Task: estimate the r2SCAN result for CaHf(PO4)2 (C2/m).
Answer: energy above hull (E_hull) 35 meV atom⁻¹, E_coh 6.21 eV/atom, ρ 4.33 g/cc and formation energy per atom including spin-orbit coupling -3.049 eV/atom

Q: What does r²SCAN+rVV10 give for C6H4MoN6O8Zn2 (I-42m)?
A: The energy above hull (E_hull) is 407 meV atom⁻¹, the E_coh is 4.84 eV/atom and the ρ is 1.98 g/cc.

Q: What does r²SCAN+rVV10 give for LaSe2F (Pm)?
A: The energy above hull (E_hull) is 114 meV atom⁻¹, the E_coh is 5.06 eV/atom and the ρ is 5.23 g/cc.

Q: What does r²SCAN+rVV10 give for Ta2Sb2S7 (Imm2)?
A: The energy above hull (E_hull) is 108 meV atom⁻¹, the E_coh is 4.68 eV/atom, the ρ is 4.92 g/cc and the formation energy per atom including spin-orbit coupling is -0.689 eV/atom.

Task: estimate the r2SCAN result for LiMgPaS4 (Imma).
Answer: energy above hull (E_hull) 15 meV atom⁻¹, E_coh 4.78 eV/atom, ρ 4.06 g/cc and formation energy per atom including spin-orbit coupling -1.717 eV/atom

Task: estimate the r2SCAN result for ZnTiN2 (I-42d).
Answer: energy above hull (E_hull) 11 meV atom⁻¹, E_coh 4.99 eV/atom and ρ 4.91 g/cc

Task: estimate the r2SCAN result for Ga3VO7 (R3m).
Answer: energy above hull (E_hull) 22 meV atom⁻¹, E_coh 5.21 eV/atom and ρ 4.73 g/cc

Q: What does r2SCAN give for Ti2CoIrSb2 (Pm)?
A: The energy above hull (E_hull) is 19 meV atom⁻¹, the E_coh is 5.16 eV/atom, the ρ is 9.06 g/cc and the formation energy per atom including spin-orbit coupling is -0.771 eV/atom.